DFT results

According to AM05, B2 ZrRu (space group Pm-3m) has a conventional cell volume of 33.66 Å³ and a number of formula units Z of 1.
According to r2SCAN+U, Cu2NiSiO5 (space group P1) has a conventional cell volume of 200.5 Å³ and a number of formula units Z of 2.